We ran r2SCAN on orthorhombic Sr4Ag3Ga [No. 25] and found that its density of states within about 0.2 eV of the Fermi level is 0.637 states/eV per atom, its shear modulus (Hill average) is 13.19 GPa, its Young's modulus (Hill average) is 34.49 GPa, its Poisson's ratio (Hill average) is 0.308, its longitudinal speed of sound in a polycrystal is 3.111 km/s and its transverse speed of sound in a polycrystal is 1.640 km/s.
When a 2D form of monoclinic Ga3TeSeS [No. 8] (number of layers: 2) is calculated with r²SCAN+D3(BJ) (remark: doubtful), the surface ionization energy is 5.15 eV.
We ran PET-OMAD-S (machine-learned potential) on trigonal TiWAu [No. 164] (remark: without LO-TO splitting) and found that its top optical phonon is 274 cm-1.
When orthorhombic ordered Ba0.5Sr1.5Ge [No. 26] is calculated with HSE06 + SOC, the undoped conductivity over relaxation time (300 K) is 3.9e-05 ×10¹⁸ per Ω m s, the undoped conductivity over relaxation time (600 K) is 0.020 ×10¹⁸ per Ω m s and the undoped conductivity over relaxation time (900 K) is 0.21 ×10¹⁸ per Ω m s.
When tetragonal LaRuSi3 [No. 107] is calculated with r2SCAN, the states at the Fermi level per eV per atom of its element (La 5d) is 0.27, the states at the Fermi level per eV per atom of its element (La 4f) is 0.096, the states at the Fermi level per eV per atom of its element (Ru 4d) is 0.54 and the states at the Fermi level per eV per atom of its element (Si 3p) is 0.21.
When a ZnSnP2(110)/AlInAs2(100) [zincblende (110)] junction is calculated with r²SCAN+rVV10, the work of separation is 1.83 J/m², the shortest distance across is 2.37 Å and the interface dipole is 0.07 eV.
When tetragonal Ag2InTeSe4 [No. 119] is calculated with r2SCAN, the mean interband ε2 from 800 to 2500 nm is 19.
We ran HSE06 + SOC on rhombohedral ZnSnAsP [No. 160] and found that its undoped Seebeck coefficient with scattering by density of states (300 K) is -957 μV/K, its undoped Seebeck coefficient with scattering by density of states (600 K) is -484 μV/K and its undoped Seebeck coefficient with scattering by density of states (900 K) is -322 μV/K.
When orthorhombic GaSeCl [No. 59] is calculated with HSE06+D3, the volume is 22.7 Å³/atom.
When orthorhombic Sr3CaS3O [No. 38] is calculated with HSE06 (remark: doubtful: it includes the strain energy of another functional's geometry), the energy of formation is -2.32 eV/atom.
When Fr2AgCl4 [P4/mmm] is calculated with r²SCAN+rVV10, the distance to the next valence band of its spin is 0.98 eV.
When cubic TiAl7 [No. 225] is calculated with PBEsol (remark: doubtful), the elastic Debye temperature is 459.2 K.